1. monoclinic Ti8ON3 (C2/m): r²SCAN weight gain in the first step of copper uptake 9.6 %